Simulation summary

CaMn2TeCl4 [P-3m1] / r2SCAN with spin-orbit coupling, self-consistent / self-consistent anisotropy constant K in r2SCAN: -0.13 MJ/m³ / self-consistent anisotropy energy per magnetic atom in r2SCAN: -0.095 meV
RuCsBr6 [R-3m] / r2SCAN with spin-orbit coupling, self-consistent / self-consistent anisotropy constant K in r2SCAN: 1.61 MJ/m³ / self-consistent anisotropy energy per magnetic atom in r2SCAN: 2.581 meV
elpasolite FeKRb2F6 / the calculation of magnetocrystalline anisotropy (cubic symmetry alone, to second order) / self-consistent anisotropy constant K in r2SCAN: 0.00 MJ/m³ / self-consistent anisotropy energy per magnetic atom in r2SCAN: 0.000 meV / self-consistent anisotropy field in r2SCAN: 0.0 T / self-consistent bound on the energy product in r2SCAN: 0 kJ/m³ / self-consistent magnetic hardness κ in r2SCAN: 0.00
CoW [P4/mmm] / r2SCAN with spin-orbit coupling, self-consistent / self-consistent anisotropy constant K in r2SCAN: 0.55 MJ/m³ / self-consistent anisotropy energy per magnetic atom in r2SCAN: 0.091 meV
CrCuCl4 [P4/mmm] / r2SCAN with spin-orbit coupling, self-consistent / self-consistent anisotropy constant K in r2SCAN: -0.11 MJ/m³ / self-consistent anisotropy energy per magnetic atom in r2SCAN: -0.134 meV